Computed values

Within r2SCAN meta-GGA, V2MoRu (P4/mmm) is found to have an energy above hull of 0.0 meV/atom, a cohesive energy of 5.63 eV/atom, a states at Fermi level of 0.37 per eV per atom, an unenhanced Sommerfeld coefficient of 3.52 mJ/(mol K²) and a density of 9.01 g/cm³. Sc5Zr5Sb6 (Amm2) was studied in r2SCAN meta-GGA, where its energy above hull equals 0.0 meV/atom, its cohesive energy equals 4.90 eV/atom, its states at Fermi level equals 0.50 per eV per atom, its unenhanced Sommerfeld coefficient equals 18.9 mJ/(mol K²), its density equals 6.42 g/cm³ and its formation energy with spin-orbit coupling equals -0.904 eV/atom.